Calculated properties

crystal, symmetry, system, method, remark, result
Pt3TeS4Se, -, "neutral S vacancy (site 2 of 2) in a sheet, 36-atom cell", DFT-PBEsol, -, theoretical widest band gap in the vicinity of the Fermi level 0.894 eV; theoretical occupied-unoccupied gap 0.894 eV
MgCu2GeSe4, I-42m, -, N12, -, theoretical widest band gap in the vicinity of the Fermi level 0.310 eV; theoretical occupied-unoccupied gap 0.310 eV
AuO, P2_1/c, "N-for-O substitution, 1 out of 16", DFT-HSE06, -, theoretical widest band gap in the vicinity of the Fermi level 1.043 eV; theoretical occupied-unoccupied gap 1.043 eV; net spin magnetic moment per cell 1 Bohr magnetons; largest on-site spin moment 0.661 Bohr magnetons
K2NaTiOF5, I4mm, -, DD-RSH-CAM, -, theoretical widest band gap in the vicinity of the Fermi level 9.952 eV; theoretical occupied-unoccupied gap 9.952 eV
Hg2Zn5Te7, I-4m2, "neutral Te interstitial, 28 atoms per supercell", DFT-HSE06, -, theoretical widest band gap in the vicinity of the Fermi level 1.248 eV; theoretical occupied-unoccupied gap 1.248 eV
La2CoAlO6, R-3, -, DD-r2SCANH, "doubtful: the cells may be in different spin or electronic states, so their differences needn't come from the stated change", theoretical widest band gap in the vicinity of the Fermi level 4.436 eV
Al2TaNbO8, Cm, "Zn substituting for Al (site 1 of 2), 1 in 8", DFT-HSE06, -, theoretical widest band gap in the vicinity of the Fermi level 3.816 eV; theoretical occupied-unoccupied gap 1.193 eV; net spin magnetic moment per cell 1 Bohr magnetons; largest on-site spin moment 0.415 Bohr magnetons
Ga7AlSb8, Amm2, "Ge-for-Ga substitution (site 3 of 4), 1 out of 14", DFT-HSE06, -, theoretical widest band gap in the vicinity of the Fermi level 0.268 eV; theoretical occupied-unoccupied gap 0.000 eV
LiHSe (lithium hydrogen selenide), Cc, "neutral Li vacancy, 72 atoms per supercell", DD-RSH-CAM, "doubtful: the k-mesh, or the interpolation on it, may be too coarse", theoretical widest band gap in the vicinity of the Fermi level 3.843 eV
Ba2HfZrO6, Fm-3m, -, HSEsol, -, theoretical widest band gap in the vicinity of the Fermi level 4.806 eV; theoretical occupied-unoccupied gap 4.806 eV
MgCd3Te4, Cm, "Al-for-Cd substitution (site 2 of 3), 1 out of 12", DFT-HSE06, -, theoretical widest band gap in the vicinity of the Fermi level 1.629 eV; theoretical occupied-unoccupied gap 0.000 eV
Pb4S3Te, Cm, "neutral interstitial H, 32 atoms per supercell", DFT-HSE06, -, theoretical widest band gap in the vicinity of the Fermi level 0.562 eV; theoretical occupied-unoccupied gap 0.000 eV